Simulation summary

formula & space group & functional & volume-normalised absorption cross-section of a small spherical particle in water over 400–700 nm [μm²/μm³] & volume-normalised absorption cross-section of a small spherical particle in water over 700–1350 nm [μm²/μm³] \\
\hline
orthorhombic SrAg$_{10}$Zn$_2$ & Fmmm & r2SCAN & 23 & 2.0 \\
tetragonal Ca$_4$Zn & I4/mmm & r2SCAN & 63 & 5.4 \\
tetragonal Sr$_2$Ir$_4$ZnSb$_3$ & P-4m2 & r2SCAN & 21 & 5.5 \\
monoclinic GaSn$_4$ & C2/m & r2SCAN & 4.5 & 1.1 \\
triclinic AgAu$_2$Al$_2$ & P-1 & r2SCAN & 13 & 4.1 \\
rhombohedral Sc$_4$Rh$_2$Ga & R-3m & r2SCAN & 17 & 6.3 \\
tetragonal SrNi$_4$Si$_6$ & I-42m & r2SCAN & 11 & 6.4 \\
Ag2Au4Ga3 & Cmce & r2SCAN & 17 & 2.7 \\
hexagonal Zr$_4$C$_2$SbSe & P-6m2 & r2SCAN & 19 & 5.4 \\
Sr2AuGaP & P21/m & r²SCAN+rVV10 & 15 & 8.3 \\
Y3Cu4Sn2Si2 & Immm & r2SCAN & 13 & 4.9 \\
Sc6Ru7Al16 & Fm-3m & r2SCAN & 22 & 5.2 \\
K2Mo3As3 & P-6m2 & r²SCAN+rVV10 & 9.8 & 2.8 \\
La2RhAgIn & P21/m & r2SCAN & 16 & 5.8 \\
cubic TiPdPtCu & F-43m & r2SCAN & 11 & 6.4 \\
CaB2C2 & P4/mbm & r2SCAN & 15 & 4.3 \\
orthorhombic BaRhZn$_4$ & Pmma & r2SCAN & 23 & 5.7 \\
tetragonal MnPtZn$_2$ & I4/mmm & r2SCAN & 13 & 4.9 \\
rhombohedral LiMgHf$_2$Rh$_4$ & R-3m & r2SCAN & 20 & 4.2 \\
Ti3Tc2Ag & P4/mmm & r2SCAN & 8.3 & 4.0 \\
monoclinic MgAg$_2$Zn$_2$Ga$_2$ & C2/m & r2SCAN & 8.9 & 2.1 \\
orthorhombic BaPd$_2$Ge$_3$ & Cmcm & r2SCAN & 22 & 5.8 \\
Sr2Pd3Ga & P63/mmc & r2SCAN & 21 & 6.2 \\
Y2AlSiC & P21/m & r2SCAN & 14 & 5.1 \\
trigonal ordered Sr$_{0.5}$Ca$_{0.5}$MgSn & P3m1 & r2SCAN & 12 & 1.1 \\
tetragonal Sc$_5$BSe$_4$ & I4/m & r2SCAN & 15 & 12 \\
tetragonal Ca$_2$La$_2$Co & P4/mmm & r2SCAN & 25 & 6.5 \\
AgAuIn2 & Amm2 & r2SCAN & 8.6 & 2.1 \\
BaLaIr & P-3m1 & r²SCAN+rVV10 & 16 & 13 \\
tetragonal BaAuAl$_6$ & P4/mmm & r2SCAN & 10 & 5.8 \\
D023-ZrGa$_3$ & I4/mmm & r2SCAN & 8.0 & 3.8 \\
Y6Ir5Cu & Immm & r2SCAN & 24 & 4.7 \\